DFT results

1. Co2GaSe4 (Fd-3m): r2SCAN bulk modulus 90 GPa